Simulation summary

1. Cs2EuNb6Br18 (space group #148): r2SCAN+rVV10 unit cell volume (hexagonal axes, Z = 3) 2324 Å³
2. PdNi2 (space group #71): vdW-DF2 unit cell volume 82.45 Å³, number of formula units Z 2
3. HfZrTa2N4 (space group Pmm2): r2SCAN+rVV10 unit cell volume (8 atoms) 88.66 Å³, volume per atom 11.08 Å³
4. Au2Ag (space group #139): SevenNet-0 (machine-learned potential) unit cell volume 108.6 Å³, number of atoms in the cell 6
5. Th3TeO8 (space group #8): r2SCAN+rVV10 unit cell volume 343.0 Å³, number of atoms in the cell 24, volume per atom 14.29 Å³
6. silver tetrathioarsenate (space group #31): HSE06 unit cell volume 368.8 Å³, number of atoms in the cell 16
7. Bi4Te3S3 (space group #31): r2SCAN+D3(BJ) unit cell volume 627.4 Å³, number of formula units Z 2
8. Pd3Te2 (space group #155): r2SCAN+rVV10 unit cell volume (hexagonal axes) 317.1 Å³, number of formula units Z 3, volume per atom 21.14 Å³
9. TaSn2S3Se3 (space group #8): r2SCAN+D3(BJ) unit cell volume (18 atoms) 431.7 Å³, volume per atom 23.98 Å³
10. B1 lead(II) telluride: LDA unit cell volume (8 atoms) 261.4 Å³
11. C32H26N2O12 (space group #2): r2SCAN+rVV10 unit cell volume 648.7 Å³, number of atoms in the cell 72, volume per atom 9.010 Å³
12. Ca2NiZn2 (space group #71): PBEsol unit cell volume 205.1 Å³, number of formula units Z 2
13. MgCd2Te3 (space group I-4m2): PBEsol unit cell volume (12 atoms) 407.2 Å³, volume per atom 33.93 Å³
14. AgBiCr2O8 (space group #82): r2SCAN unit cell volume (Z = 2) 298.8 Å³
15. Ti4In3 (space group #191): PET-MAD-S 1.6 (machine-learned potential) unit cell volume 131.4 Å³, number of atoms in the cell 7
16. elemental iron (space group #225): r2SCAN (remark: doubtful) unit cell volume (4 atoms) 39.70 Å³
17. Zr2TaRh (space group #65): HSEsol unit cell volume 147.3 Å³, number of formula units Z 2, volume per atom 18.42 Å³
18. MnTi2O4 (space group #227): PBEsol unit cell volume (Z = 8) 606.6 Å³
19. GePb2Te3 (space group #164): optB88-vdW unit cell volume 203.7 Å³, number of atoms in the cell 6
20. Sc2TaNbO8 (space group #30): r2SCAN unit cell volume (24 atoms) 278.0 Å³
21. Hg2CuTi-type Ti2MnAl: PBE unit cell volume (Z = 4) 243.0 Å³
22. CuNOF6 (space group #5): r2SCAN+U+rVV10 unit cell volume 242.5 Å³, number of formula units Z 2
23. LuMgCd2 (space group #225): r2SCAN unit cell volume 353.4 Å³, number of atoms in the cell 16
24. Mn2Co4InAl (space group #166): PBE unit cell volume (hexagonal axes) 298.8 Å³, number of formula units Z 3, volume per atom 12.45 Å³
25. Ga3BN4 (space group #8): r2SCAN unit cell volume (Z = 2) 158.9 Å³
26. CdHg3STe3 (space group Pmm2): Stillinger-Weber (force field) unit cell volume (8 atoms) 250.6 Å³
27. CsSrAsO4 (space group #63): r2SCAN unit cell volume (Z = 4) 507.1 Å³, volume per atom 18.11 Å³
28. MgPd2Zn (space group Cmmm): TM unit cell volume 116.0 Å³, number of atoms in the cell 8
29. Ba2SeO5 (space group #107): r2SCAN unit cell volume 274.4 Å³, number of formula units Z 2
30. Pd2InSb (space group P21/c): SevenNet-l3i5 (machine-learned potential) unit cell volume (Z = 4) 320.6 Å³, volume per atom 20.04 Å³
31. Cu2ZnS2 (space group #164): HSEsol unit cell volume (Z = 1) 73.75 Å³, volume per atom 14.75 Å³
32. TlZnInF6 (space group #62): r2SCAN unit cell volume (Z = 4) 581.0 Å³